DFT results

## FeB-type LaSi
PET-OMAD-S (machine-learned potential) results
remark: without LO-TO splitting
maximum zone-center phonon frequency (no LO-TO splitting): 313 cm⁻¹

## Zr4SmSr3F25 [Cm, monoclinic]
PBE0 results
remark: 4f levels left out
calculated minimum direct energy gap: 9.06 eV

## Mn2Os [Pnma]
r2SCAN results
maximum atomic magnetic moment μ_max: 3.42 μB
magnetisation μ_0M: 0.00 T
absolute DOS spin polarization at E_F: 0.0 %
energy gain of the FM state over the most stable alternative spin configuration: -286 meV per magnetic atom

## MgPt2ZnSn2 [I-42d]
r²SCAN+rVV10 results
width of the spectral range with hyperbolic behavior: 0.00 eV
CIELAB chroma C*_ab: 43
L*: 89
colour coordinate a*: -5
CIELAB b*: 43
smallest principal plasma frequency ħω_p: 6.90 eV

## smithsonite (ZnCO3), start: r²SCAN
GW (G₀W₀@r²SCAN) results
calculated E_g: 6.92 eV

## Li4SeO5 [C2/c, monoclinic]
HSE06 results
magnetic moment per atom: 0.00 Bohr magnetons per atom

## ScNiBe [Cmcm]
r2SCAN results
magnetic moment per atom: 0.00 Bohr magnetons per atom

## GaAlCdS4 [I-4, tetragonal]
PBEsol results
B_0: 41 GPa

## Ba3GeWO8 [R3m, rhombohedral]
r2SCAN results
ρ: 6.16 g/cm3
ΔE vs. competing phases: 28 meV per atom
cohesive energy E_c: 5.89 eV atom⁻¹

## HgCdSe2 [R3m, rhombohedral]
PBEsol results
average volume per atom: 28.6 Å³ per atom

## CuIr [P-6m2, hexagonal]
PBEsol results
Debye temperature (elastic): 345.2 K

## MgS2 [Pa-3, cubic]
r2SCAN results
ρ: 2.58 g/cm3
ΔE vs. competing phases: 5 meV per atom
cohesive energy E_c: 3.65 eV atom⁻¹